- Sr3Al2SnSi in Imm2: DFT (r2SCAN) CIELAB lightness L* 72, a* -1, colour coordinate b* -1, C* value in CIELAB color space 2